First-principles data

K3SnBi2 (space group Cmcm), wavelength: 1064, thickness: 10 | r²SCAN+rVV10 | redness a* 0.00 | yellowness b* 1 | chroma C* 1 | share of sunlight that a flat surface absorbs 33 % | transmittance of daylight through a film 10 nm thick 79 % | width of the hyperbolic range of photon energy 2.41 eV